Simulation summary

DFT (r2SCAN) run on LaMgAg2 (R-3m) finished: unscreened plasma energy of free electrons = 4.87 eV, least unscreened plasma energy over polarisations = 3.50 eV, lowest plasmon = 10.08 eV, plasmonic quality −ε1/ε2 at 633 nm = 0.51, sunlight absorbed by an opaque piece = 39 %, daylight through a 10 nm film = 37 %